Calculated properties

r2SCAN gives La11Ni4Sn6 (#12) a lanthanum 5d density of states at the Fermi energy per eV per lanthanum atom of 0.57, a lanthanum 4f density of states at the Fermi energy per eV per lanthanum atom of 0.047, a nickel 3d density of states at the Fermi energy per eV per nickel atom of 0.24, a tin 5s density of states at the Fermi energy per eV per tin atom of 0.007 and a tin 5p density of states at the Fermi energy per eV per tin atom of 0.17.